EAM (force field) predicts that MoPt2Co [Cmcm] has a volume of the conventional unit cell (Z = 4) of 228.7 Å³ and a volume per atom of 14.29 Å³.
PET-OMAD-S+D3(BJ) (machine-learned potential) gives K3OCl [P4/mbm] a volume of the conventional unit cell (10 atoms) of 246.8 Å³.